Calculated properties

## AsPO$_5$ (space group P2$_1$2$_1$2$_1$), (010) slab, top layer O, then O and As, from the bulk band edges
HSE06 results
surface electron affinity (EA): 6.56 eV